Crystal; Symmetry; Functional; Result
tungsten nitride (W4N3); I4/mmm; SevenNet-0 (machine-learned potential); "unit-cell volume 158.0 Å³; number of atoms in the cell 14; volume per atom 11.29 Å³"
O2ScSeTm; P2_1/m; r²SCAN; "unit-cell volume 166.0 Å³; number of formula units Z 2"
BeCd3S3Te; P3m1; PET-OMAD-S (machine-learned potential); "unit-cell volume 192.6 Å³; number of formula units Z 1; volume per atom 24.07 Å³"
manganese palladium silicide (MnPdSi); Pnma; r²SCAN; "unit-cell volume (12 atoms) 169.7 Å³; volume per atom 14.14 Å³"
Ti7NbMo2Ni2 intermetallic; I4mm; SOGGA; unit-cell volume (24 atoms) 357.4 Å³
GeInSb; R-3m; HSE; "unit-cell volume (hexagonal axes) 559.4 Å³; number of formula units Z 6"
sodium tetrachlorobismuthate (NaBiCl4); P2_12_12; r2SCAN+rVV10; "unit-cell volume 333.1 Å³; number of atoms in the cell 12"
Br6GeRbSb; P312; r2SCAN+rVV10; "unit-cell volume 328.6 Å³; number of atoms in the cell 9; volume per atom 36.51 Å³"
ZrWO4; P2/c; r²SCAN; "unit-cell volume (Z = 2) 144.5 Å³; volume per atom 12.04 Å³"
MgZnCd4O6; C2; SevenNet-0+D3(BJ) (machine-learned potential); "unit-cell volume 360.1 Å³; number of atoms in the cell 24"
yttrium nickel silicide (Y3Ni2Si2); Immm; GGA-PBEsol; "unit-cell volume (Z = 2) 273.1 Å³; volume per atom 19.51 Å³"
Cu2CdO4; I41/a; r2SCAN+rVV10; "unit-cell volume 295.1 Å³; number of formula units Z 4"
Fe3Ir2Pd; P4/mmm; r²SCAN; unit-cell volume (Z = 1) 80.94 Å³
SrPtGa intermetallic; P2_13; r²SCAN; unit-cell volume (12 atoms) 301.6 Å³
barium palladium tin oxide (Ba4Pd2SnO8); Immm; HSE; "unit-cell volume 481.2 Å³; number of atoms in the cell 30"
Ac2AsO2; Cmce; GGA-PBEsol; "unit-cell volume 956.4 Å³; number of atoms in the cell 40; volume per atom 23.91 Å³"